Sc3AsO6 [P21/c, No. 14] | r2SCAN+rVV10 | cell volume V 1132 Å³ | number of formula units Z 8
KCu2NbS4 [Ama2, No. 40] | r2SCAN | cell volume V 757.4 Å³ | number of formula units Z 4
MgZn4S3Se2 [R3m] | AM05 | cell volume V (hexagonal axes) 655.6 Å³ | number of formula units Z 3
NaMgAs [P4/nmm] | r2SCAN | cell volume V (Z = 2) 136.4 Å³
MgZnSn2O6 [Cm] | PBEsol | cell volume V (20 atoms) 242.3 Å³
NaCrH4 [P21, No. 4] | r2SCAN | cell volume V (Z = 2) 105.5 Å³
P2TaNbO8 [Immm] | PBEsol | cell volume V 226.9 Å³ | number of formula units Z 2 | volume per atom 9.454 Å³
PtTe [R3m, No. 160] | r2SCAN+SOC | cell volume V (hexagonal axes, Z = 9) 406.2 Å³
tin carbide [P3m1, No. 156] | PET-OMat-S (machine-learned potential) | cell volume V (Z = 14) 459.2 Å³
SbAsSeS2 [P21/c, No. 14] | r2SCAN+D4 | cell volume V 519.0 Å³ | number of atoms in the cell 20
CaAlSiH [P3m1, No. 156] | r2SCAN | cell volume V (4 atoms) 69.76 Å³ | volume per atom 17.44 Å³
rubidium [I41/amd, No. 141] | vdW-DF | cell volume V 304.2 Å³ | number of atoms in the cell 4
gallium antimonide [Pmmn, No. 59] | PBE | cell volume V (4 atoms) 96.84 Å³
Zr4Ga2S [C2/m, No. 12] | PET-OMat-S (machine-learned potential) | cell volume V (14 atoms) 275.0 Å³ | volume per atom 19.64 Å³
PtPd2NiGe2 [P-4m2, No. 115] | SevenNet-l3i5 (machine-learned potential) | cell volume V 90.45 Å³ | number of atoms in the cell 6
thorium oxysulfide [P4/nmm, No. 129] | r2SCAN | cell volume V (6 atoms) 107.1 Å³